Simulation summary

Na₅MoO₄N (#63), mobile electrons
functional: HSE06 + spin-orbit coupling
maximum power factor divided by relaxation time at 300 K: 7.3 ×10¹⁰ W/(m K² s)
maximum power factor divided by relaxation time at 600 K: 9.8 ×10¹⁰ W/(m K² s)
maximum power factor divided by relaxation time at 900 K: 8.8 ×10¹⁰ W/(m K² s)

distorted antiperovskite Ca₃AsN, mobile electrons
functional: r2SCAN + spin-orbit coupling
maximum power factor divided by relaxation time at 300 K: 5.8 ×10¹⁰ W/(m K² s)
maximum power factor divided by relaxation time at 600 K: 16 ×10¹⁰ W/(m K² s)
maximum power factor divided by relaxation time at 900 K: 29 ×10¹⁰ W/(m K² s)

Ba₃Sc(CO₃)F₇ (#63), p-type conduction
functional: HSE06 + spin-orbit coupling
remark: The holes are so heavy that they may hop rather than move in bands, which the calculation assumes
maximum power factor divided by relaxation time at 300 K: 1.2 ×10¹⁰ W/(m K² s)
maximum power factor divided by relaxation time at 600 K: 0.91 ×10¹⁰ W/(m K² s)
maximum power factor divided by relaxation time at 900 K: 1.3 ×10¹⁰ W/(m K² s)

indium gallium aluminum antimonide InGaAlSb₃ (#44), p-type conduction
functional: HSE06 + spin-orbit coupling
maximum power factor divided by relaxation time at 300 K: 4.5 ×10¹⁰ W/(m K² s)
maximum power factor divided by relaxation time at 900 K: 27 ×10¹⁰ W/(m K² s)

Au₃SbS₃ (#161), mobile electrons
functional: r2SCAN + spin-orbit coupling
maximum power factor divided by relaxation time at 300 K: 13 ×10¹⁰ W/(m K² s)
maximum power factor divided by relaxation time at 600 K: 29 ×10¹⁰ W/(m K² s)
maximum power factor divided by relaxation time at 900 K: 40 ×10¹⁰ W/(m K² s)

cubic ZnIn₂S₄ (#227), mobile electrons
functional: HSE06 + spin-orbit coupling
maximum power factor divided by relaxation time at 300 K: 6.8 ×10¹⁰ W/(m K² s)
maximum power factor divided by relaxation time at 600 K: 23 ×10¹⁰ W/(m K² s)
maximum power factor divided by relaxation time at 900 K: 45 ×10¹⁰ W/(m K² s)

Al₁₇O₂₁N₃ (#1), mobile electrons
functional: HSE06 + spin-orbit coupling
maximum power factor divided by relaxation time at 300 K: 2.6 ×10¹⁰ W/(m K² s)
maximum power factor divided by relaxation time at 600 K: 7.1 ×10¹⁰ W/(m K² s)
maximum power factor divided by relaxation time at 900 K: 13 ×10¹⁰ W/(m K² s)

Cu₂Al₂Se₃S (#5), mobile electrons
functional: HSE06 + spin-orbit coupling
maximum power factor divided by relaxation time at 300 K: 3.2 ×10¹⁰ W/(m K² s)
maximum power factor divided by relaxation time at 600 K: 13 ×10¹⁰ W/(m K² s)
maximum power factor divided by relaxation time at 900 K: 28 ×10¹⁰ W/(m K² s)